{"formula": "ScAlW3O12", "sg": "#198", "xc": "DFT (r2SCAN)", "volume of the unit cell (68 atoms) [Å³]": 1192}
{"formula": "ZrSi2-type LuGe2", "xc": "DFT (r2SCAN)", "unit-cell volume [Å³]": 241.0, "number of formula units Z": 4}
{"formula": "Bi2O2Se", "sg": "#139", "xc": "vdW-DF-cx", "conventional cell volume (10 atoms) [Å³]": 183.7}
{"formula": "Al3Ga3As2P4", "sg": "Cm", "xc": "DFT (PBEsol)", "unit cell volume (Z = 2) [Å³]": 506.5}
{"formula": "Hf3ZrNi4Ga2BiSb", "sg": "#5", "xc": "DFT (PBEsol)", "cell volume V [Å³]": 424.5, "number of atoms in the cell": 24}
{"formula": "Sn5GeSi6C4", "sg": "#42", "xc": "MACE-MPA-0 (machine-learned potential)", "remark": "doubtful: it relaxed to a cell whose proportions differ from the given one's by over 8%", "volume of the conventional unit cell [Å³]": 1200, "number of formula units Z": 4}
{"formula": "NbSn2PtS8", "sg": "#10", "xc": "r²SCAN+D3(BJ)", "unit cell volume (12 atoms) [Å³]": 260.1}
{"formula": "AgHIBr", "sg": "#160", "xc": "r²SCAN+rVV10", "unit-cell volume (hexagonal axes) [Å³]": 358.2, "number of formula units Z": 3, "volume per atom [Å³]": 29.85}
{"formula": "K2ZnO2", "sg": "#72", "xc": "r²SCAN+rVV10", "volume of the unit cell (20 atoms) [Å³]": 327.6}
{"formula": "Nb8Ru3Zn", "sg": "P4/mmm", "xc": "BEEF-vdW", "volume of the conventional unit cell (12 atoms) [Å³]": 202.2}
{"formula": "Y2GaSn2", "sg": "#12", "xc": "DFT (r2SCAN)", "cell volume V [Å³]": 510.6, "number of formula units Z": 4, "volume per atom [Å³]": 25.53}
{"formula": "FrCaBiCl6", "sg": "#149", "xc": "r²SCAN+rVV10", "volume of the unit cell [Å³]": 335.1, "number of atoms in the cell": 9}
{"formula": "InGaAsSb", "sg": "R3m", "xc": "PET-MAD-S 1.6 (machine-learned potential)", "volume of the unit cell (hexagonal axes) [Å³]": 345.9, "number of formula units Z": 3, "volume per atom [Å³]": 28.82}
{"formula": "LuMg2TaO6", "sg": "R3", "xc": "DFT (r2SCAN)", "unit-cell volume (hexagonal axes, 30 atoms) [Å³]": 342.9}
{"formula": "hexagonal Mn3Ge", "sg": "#194", "xc": "r²SCAN+rVV10", "cell volume [Å³]": 107.2, "number of formula units Z": 2}
{"formula": "BaNi4F12", "sg": "#204", "xc": "DFT (r2SCAN)", "volume of the conventional unit cell (34 atoms) [Å³]": 450.8}
{"formula": "TiCu2Pd", "sg": "P4/mmm", "xc": "PET-OMat-S (machine-learned potential)", "conventional cell volume [Å³]": 55.79, "number of atoms in the cell": 4}
{"formula": "SrInAlSe4", "sg": "P4/nbm", "xc": "DFT (PBEsol)", "volume of the conventional unit cell (14 atoms) [Å³]": 388.4}
{"formula": "4H-ZnS", "sg": "P63mc", "xc": "DFT (PBEsol)", "unit-cell volume [Å³]": 153.7, "number of atoms in the cell": 8, "volume per atom [Å³]": 19.22}
{"formula": "GaPSe4", "sg": "P-42c", "xc": "rVV10", "unit cell volume (Z = 2) [Å³]": 341.2}
{"formula": "Y3In3Ga2N8", "sg": "#8", "xc": "DFT (LDA)", "unit cell volume [Å³]": 392.1, "number of atoms in the cell": 32}
{"formula": "SrPt5", "sg": "#191", "xc": "MACE-MPA-0 (machine-learned potential)", "unit cell volume (6 atoms) [Å³]": 115.2, "volume per atom [Å³]": 19.20}
{"formula": "Al2CO", "sg": "#115", "xc": "DFT (PBEsol)", "volume of the unit cell [Å³]": 44.40, "number of atoms in the cell": 4}
{"formula": "ZrSnO4", "sg": "#14", "xc": "PET-OMat-S (machine-learned potential)", "cell volume [Å³]": 154.6, "number of formula units Z": 2}
{"formula": "NbCo2Al", "sg": "#123", "xc": "PET-OMat-S (machine-learned potential)", "volume of the conventional unit cell [Å³]": 51.70, "number of atoms in the cell": 4}
{"formula": "Sr5S4Se", "sg": "C2/m", "xc": "DFT (PBEsol)", "cell volume (20 atoms) [Å³]": 544.1, "volume per atom [Å³]": 27.20}
{"formula": "Zr2Ti", "sg": "P-62m", "xc": "DFT (r2SCAN)", "volume of the unit cell (6 atoms) [Å³]": 128.8}
{"formula": "HfW2N3", "sg": "P-3m1", "xc": "DFT (PBE)", "unit cell volume [Å³]": 64.40, "number of formula units Z": 1}
{"formula": "Li2ReS3", "sg": "#167", "xc": "MACE-MPA-0 (machine-learned potential)", "unit-cell volume (hexagonal axes) [Å³]": 546.4, "number of atoms in the cell": 36}
{"formula": "matlockite PbFCl", "sg": "#129", "xc": "DFT (PBE)", "cell volume V (6 atoms) [Å³]": 125.9}
{"formula": "CoGe2", "sg": "Cmce", "xc": "DFT (PBEsol)", "unit cell volume (Z = 8) [Å³]": 336.2}
{"formula": "Ti5NbNi6", "sg": "#71", "xc": "hybrid DFT (HSE06)", "unit cell volume (24 atoms) [Å³]": 320.2}